Rb₂Nb₆P₃S₆ (space group #189) by r2SCAN → unit cell volume (17 atoms) 343.9 Å³
Y₃PbC (space group #221) by PBEsol → unit cell volume (5 atoms) 114.3 Å³
AlPS2Te2 (space group P1) by r2SCAN → unit cell volume (6 atoms) 173.5 Å³, volume per atom 28.92 Å³
BaCu₃ (space group #166) by vdW-DF-cx → cell volume (hexagonal axes, 12 atoms) 249.6 Å³
CsNdTe₂ (space group #166) by r²SCAN+rVV10 → unit cell volume (hexagonal axes, Z = 3) 493.3 Å³
YPdCd (space group #189) by r2SCAN → unit-cell volume 194.8 Å³, number of atoms in the cell 9
Zr₃CN₂ (space group #164) by PET-OMat-S (machine-learned potential) → unit cell volume (6 atoms) 74.81 Å³
ordered In₀.₈Ga₀.₂As₀.₆Sb₀.₄ (space group #44) by r2SCAN → cell volume V (20 atoms) 486.7 Å³
W₃NbGe₂Si₆ (space group #12) by SevenNet-l3i5 (machine-learned potential) → cell volume V 346.4 Å³, number of formula units Z 2
SnPt₂Se₆ (space group #12) by rev-vdW-DF2 → cell volume (Z = 2) 423.1 Å³
NbN (space group #189) by HSE06 → cell volume V (6 atoms) 67.46 Å³, volume per atom 11.24 Å³
Sr₂PtRh₃ (space group #166) by PBEsol → cell volume V (hexagonal axes, 18 atoms) 335.6 Å³
SrCu₃Ag₂ (space group #44) by MS-B86bl → conventional cell volume (12 atoms) 219.6 Å³, volume per atom 18.30 Å³
PbHgSe₂ (space group #160) by rev-vdW-DF2 → conventional cell volume (hexagonal axes, Z = 3) 396.8 Å³, volume per atom 33.06 Å³
Ir₅RhCo₄ (space group #38) by HSE06 (remark: doubtful: the cell isn't fully relaxed) → volume of the unit cell (20 atoms) 270.2 Å³
GaN (space group P-6m2) by r²SCAN+rVV10 → conventional cell volume 52.53 Å³, number of formula units Z 2